Calculated properties

With DFT (r2SCAN), we obtain for a neutral Ga vacancy in CaAuGa [Pnma] (Ga-rich) an E_f of 1.27 eV.
Calculations on CaC4S4 [I4_1/amd] with DFT (r2SCAN) yield a calculated direct band gap of 1.918 eV.